{"compound": "MoW2Ti3B4", "space_group": "Amm2", "method": "r2SCAN meta-GGA", "volume of the unit cell (Z = 2) [Å³]": 228.0}
{"compound": "Nb3C2", "space_group": "Immm", "method": "r2SCAN meta-GGA", "volume of the unit cell (10 atoms) [Å³]": 131.4}
{"compound": "ordered CdS0.25Se0.25Te0.5", "space_group": "I-42m", "method": "PET-MAD-S 1.6 (machine-learned potential)", "volume of the unit cell (16 atoms) [Å³]": 496.2}
{"compound": "WTiAs4", "space_group": "Cm", "method": "r2SCAN meta-GGA", "volume of the unit cell (Z = 2) [Å³]": 207.1}